According to PBEsol with the coupling to phonons, AlCa<sub>2</sub>Ge<sub>2</sub> (space group No. 127) has a Sommerfeld coefficient γ of 10.04 mJ/(mol K²).
At the PBEsol with the coupling to phonons level, Hg<sub>2</sub>Mg<sub>2</sub>K (space group No. 139) shows a Sommerfeld coefficient γ of 8.72 mJ/(mol K²).
At the PBEsol with the coupling to phonons level, GaSr<sub>6</sub>Ge (space group No. 174) shows a Sommerfeld coefficient γ of 11.70 mJ/(mol K²).
According to PBEsol with the coupling to phonons, TlB<sub>6</sub> (space group No. 221) has a Sommerfeld coefficient γ of 12.50 mJ/(mol K²).
At the PBEsol with the coupling to phonons level, YCuSn (space group P63mc) shows a Sommerfeld coefficient γ of 1.06 mJ/(mol K²).
According to PBEsol with the coupling to phonons, AgPt<sub>2</sub>Ra<sub>2</sub> (space group No. 71) has a Sommerfeld coefficient γ of 5.54 mJ/(mol K²).
According to PBEsol with the coupling to phonons, HfZr2N3 (space group P-3m1) has a Sommerfeld coefficient γ of 7.52 mJ/(mol K²).
According to PBEsol with the coupling to phonons, BaGe2 (space group P-3m1) has a Sommerfeld coefficient γ of 1.24 mJ/(mol K²).
According to PBEsol with the coupling to phonons, A15 AlMo<sub>3</sub> (space group No. 223) has a Sommerfeld coefficient γ of 4.82 mJ/(mol K²).
According to PBEsol with the coupling to phonons, Hf<sub>3</sub>ScBN<sub>3</sub> (space group No. 221) has a Sommerfeld coefficient γ of 3.74 mJ/(mol K²).
At the PBEsol with the coupling to phonons level, Li2PdSi2 (space group I41/amd) shows a Sommerfeld coefficient γ of 5.09 mJ/(mol K²).
According to PBEsol with the coupling to phonons, CaAlSi (space group I41md) has a Sommerfeld coefficient γ of 5.92 mJ/(mol K²).
According to PBEsol with the coupling to phonons, In<sub>8</sub>RhLa<sub>2</sub> (space group No. 123) has a Sommerfeld coefficient γ of 13.30 mJ/(mol K²).
At the PBEsol with the coupling to phonons level, ZnRu<sub>2</sub>Nb (space group No. 225) shows a Sommerfeld coefficient γ of 13.11 mJ/(mol K²).
According to PBEsol with the coupling to phonons, Ti<sub>3</sub>Sc<sub>2</sub>CN<sub>4</sub> (space group No. 166) has a Sommerfeld coefficient γ of 8.21 mJ/(mol K²).
According to PBEsol with the coupling to phonons, MoLi<sub>4</sub>B<sub>4</sub> (space group No. 164) has a Sommerfeld coefficient γ of 9.33 mJ/(mol K²).
At the PBEsol with the coupling to phonons level, YScMg2 (space group Fm-3m) shows a Sommerfeld coefficient γ of 15.49 mJ/(mol K²).
At the PBEsol with the coupling to phonons level, TcZrSi (space group No. 189) shows a Sommerfeld coefficient γ of 2.27 mJ/(mol K²).
At the PBEsol with the coupling to phonons level, Al<sub>2</sub>CuTi (space group No. 123) shows a Sommerfeld coefficient γ of 5.23 mJ/(mol K²).
According to PBEsol with the coupling to phonons, CoThP (space group No. 109) has a Sommerfeld coefficient γ of 6.19 mJ/(mol K²).
According to PBEsol with the coupling to phonons, Th<sub>2</sub>LaSb<sub>3</sub> (space group No. 164) has a Sommerfeld coefficient γ of 10.49 mJ/(mol K²).
At the PBEsol with the coupling to phonons level, Ru<sub>2</sub>LiB<sub>2</sub> (space group No. 127) shows a Sommerfeld coefficient γ of 7.92 mJ/(mol K²).
At the PBEsol with the coupling to phonons level, Bi<sub>2</sub>OsZr<sub>6</sub> (space group No. 189) shows a Sommerfeld coefficient γ of 41.36 mJ/(mol K²).
At the PBEsol with the coupling to phonons level, perovskite PdCaH<sub>3</sub> (space group No. 221) shows a Sommerfeld coefficient γ of 1.98 mJ/(mol K²).